orthorhombic W4Ru2CoCu in Amm2, uniaxially strained by +1% along [001]
functional: DFT (r2SCAN)
longest Ru–X distance (X = first-shell neighbor): 2.756 Å
avg. transverse strain εT: -0.304 %

orthorhombic ordered SrRu2Si1.5Ge0.5 in Amm2, at p = 2.5 GPa
functional: DFT (r2SCAN)
longest Ru–X distance (X = first-shell neighbor): 2.438 Å
volumetric change: -3.127 %